Calculations on Na₃LiTi₂Se₆ (C2/m, #12) with r2SCAN shifted to the HSE06 gap yield a theoretical absorption onset relative to the band gap of 0.32 eV, a direct absorption onset at α = 10 μm⁻¹ of 1.79 eV, an absorption coefficient at 589 nm from direct transitions of 39 per μm and an ideal PCE at 0.5 μm absorber thickness (direct transitions only) of 22.7 %. Calculations on Rb2TlInO4 (P2/m) with r2SCAN shifted to the HSE06 gap yield a theoretical absorption onset relative to the band gap of 0.56 eV, a direct absorption onset at α = 10 μm⁻¹ of 3.74 eV, an absorption coefficient at 589 nm from direct transitions of 0.00 per μm and an ideal PCE at 0.5 μm absorber thickness (direct transitions only) of 4.1 %. With r2SCAN+rVV10 shifted to the HSE06 gap, we obtain for CsKSnI₄ (I4mm, #107) a theoretical absorption onset relative to the band gap of 0.00 eV, a direct absorption onset at α = 10 μm⁻¹ of 1.78 eV, an absorption coefficient at 589 nm from direct transitions of 13 per μm and an ideal PCE at 0.5 μm absorber thickness (direct transitions only) of 33.1 %. Calculations on C₁₃H₈CuN₇S (P2₁/m, #11) with r2SCAN+rVV10 shifted to the HSE06 gap yield a theoretical absorption onset relative to the band gap of 0.08 eV, a direct absorption onset at α = 10 μm⁻¹ of 1.63 eV, an absorption coefficient at 589 nm from direct transitions of 16 per μm and an ideal PCE at 0.5 μm absorber thickness (direct transitions only) of 31.1 %. With r2SCAN+rVV10 shifted to the HSE06 gap, we obtain for Cs₂ReI₅Br (I4mm, #107) a theoretical absorption onset relative to the band gap of 0.29 eV, a direct absorption onset at α = 10 μm⁻¹ of 2.53 eV, an absorption coefficient at 589 nm from direct transitions of 0.00 per μm and an ideal PCE at 0.5 μm absorber thickness (direct transitions only) of 14.2 %. Calculations on Li2GaAlTe4 (I-4) with r2SCAN+rVV10 shifted to the HSE06 gap yield a theoretical absorption onset relative to the band gap of 0.50 eV, a direct absorption onset at α = 10 μm⁻¹ of 3.11 eV, an absorption coefficient at 589 nm from direct transitions of 0.00 per μm and an ideal PCE at 0.5 μm absorber thickness (direct transitions only) of 3.9 %. With r2SCAN+U+rVV10 shifted to the HSE06 gap, we obtain for Ge2WF8 (P-1) a theoretical absorption onset relative to the band gap of 1.03 eV, a direct absorption onset at α = 10 μm⁻¹ of 5.35 eV, an absorption coefficient at 589 nm from direct transitions of 0.00 per μm and an ideal PCE at 0.5 μm absorber thickness (direct transitions only) of 1.4 %. With r2SCAN+rVV10 shifted to the HSE06 gap, we obtain for Ga₂TeSe₂ (I4₁md, #109) a theoretical absorption onset relative to the band gap of 0.31 eV, a direct absorption onset at α = 10 μm⁻¹ of 3.28 eV, an absorption coefficient at 589 nm from direct transitions of 0.00 per μm and an ideal PCE at 0.5 μm absorber thickness (direct transitions only) of 6.4 %. Calculations on Li₄InBr₅ (P3m1, #156) with r2SCAN+rVV10 shifted to the HSE06 gap yield a theoretical absorption onset relative to the band gap of 0.81 eV, a direct absorption onset at α = 10 μm⁻¹ of 3.01 eV, an absorption coefficient at 589 nm from direct transitions of 0.00 per μm and an ideal PCE at 0.5 μm absorber thickness (direct transitions only) of 4.7 %. With r2SCAN+rVV10 shifted to the HSE06 gap, we obtain for RbTlCuBr₆ (P1, #1) a theoretical absorption onset relative to the band gap of 0.00 eV, a direct absorption onset at α = 10 μm⁻¹ of 2.06 eV and an ideal PCE at 0.5 μm absorber thickness (direct transitions only) of 20.0 %. Calculations on Li2CeTmSe4 (P2/m) with r2SCAN shifted to the HSE06 gap (remark: 4f levels left out) yield a theoretical absorption onset relative to the band gap of 0.25 eV, a direct absorption onset at α = 10 μm⁻¹ of 4.69 eV, an absorption coefficient at 589 nm from direct transitions of 0.00 per μm and an ideal PCE at 0.5 μm absorber thickness (direct transitions only) of 7.5 %. Calculations on BiCuNiSe₃ (P2₁2₁2₁, #19) with r2SCAN shifted to the HSE06 gap yield a theoretical absorption onset relative to the band gap of 0.14 eV, a direct absorption onset at α = 10 μm⁻¹ of 1.46 eV, an absorption coefficient at 589 nm from direct transitions of 58 per μm and an ideal PCE at 0.5 μm absorber thickness (direct transitions only) of 28.2 %.